First-principles data

We ran r2SCAN+rVV10 with HSE06 band edges on Ge(As) in As2Se3 [C2/m] (crystallographic site 4i, (x, y, z) = (0.3, 0, 0.86)) and found that its (+/0) donor level above the valence band is 0.42 eV, its (+/0) donor level below the conduction band is 0.64 eV, its (0/-) acceptor level above the valence band is 0.49 eV and its (0/-) acceptor level below the conduction band is 0.57 eV.
When AuIrBa4 [I4/mcm] is calculated with r²SCAN, the shortest Ba–Ir bond length is 3.07 Å and the shortest Ba–Au bond length is 3.43 Å.
We ran r²SCAN on Mn2CaC2 [Fddd] and found that its L* (CIELAB colour) is 70, its colour parameter a* is 3, its colour coordinate b* is 4 and its CIE 1976 a,b chroma is 5.
When Sr2NiIrGa4 [Amm2] is calculated with r²SCAN, the N(EF) including spin-orbit coupling is 0.45 per eV per atom.